Computed values

We ran HSE06 hybrid DFT on LaPdGe2Si (space group I4mm) and found that its DOS near EF (about ±0.4 eV) is 0.228 states/eV per atom.
We ran r²SCAN+U on VO2(M1) (space group P21/c) and found that its density is 4.64 g/cm3 and its energy above the convex hull of competing phases is 9 meV/atom. In experiments on VO2 (P21/c), the density is 4.65 g/cm³ (monoclinic, X-ray density).
When La3Pt3Ge (space group C2/m) is calculated with r2SCAN meta-GGA, the heat of formation is -1.16 eV/atom.
We ran r²SCAN+U+rVV10 on Tl3Mn2PdCl9 (space group P-3m1) and found that its hole effective mass mh* in the (001) plane is 5.4 m_0.
We ran r2SCAN meta-GGA on Y2FeGe2 (space group C2/m) and found that its elastic constant C44 is 63.2 GPa, its elastic constant C55 is 47.7 GPa, its elastic constant C66 is 70.6 GPa, its elastic constant C15 is -6.6 GPa, its elastic constant C25 is 0.4 GPa and its elastic constant C35 is 7.1 GPa.
We ran r²SCAN with HSE06 band edges on S on O's site in MoO3 (space group Pna21) (site 4a at 0.2 0.29 0.46) (remark: further charges may be stable) and found that its (+4/+3) charge transition level above the VBM is 2.35 eV, its (+4/+3) charge transition level below the CBM is 0.73 eV, its (+3/+1) charge transition level above the VBM is 2.37 eV, its (+3/+1) charge transition level below the CBM is 0.71 eV, its (+1/0) charge transition level above the VBM is 2.42 eV and its donor ionization energy (+1/0) is 0.66 eV.
We ran HSE06 hybrid DFT on Ba2PbF8 (space group Cm) and found that its computed Eg (direct) is 4.39 eV, its computed band gap in the presence of spin-orbit coupling is 4.40 eV and its computed smallest direct gap including spin–orbit coupling (SOC) is 4.40 eV.
We ran r2SCAN meta-GGA on Ba6SbB3S12 (space group P21/c) and found that its computed electronic band gap is 2.88 eV.